Zn8Pt2Mn (Immm, No. 71) | PET-OMat-S (machine-learned potential) (remark: not the ground state) | unit cell volume (Z = 2) 328.8 Å³
Zn2Mg2STe3 (R3m, No. 160) | GGA-PBEsol | unit cell volume (hexagonal axes) 672.7 Å³ | number of atoms in the cell 24 | volume per atom 28.03 Å³